First-principles data

Crystal  Method  Volume change on formation from the elements [%]  ΔH_f [kJ/mol]  Energy above competing phases [kJ/mol]  Young's modulus [GPa]  Bulk modulus B [GPa]  Modulus of elasticity in shear [GPa]
AuZn crystal  r2SCAN meta-GGA  -2.38  -42.6  -9.2  70.1  136  25